Calculated properties

According to derived from the Bethe-Salpeter equation (on r2SCAN's bands) and from G0W0 with the Bethe-Salpeter equation (from r2SCAN), SbAs9Cl26 (P1) has a ΔEST/ES of 60 %.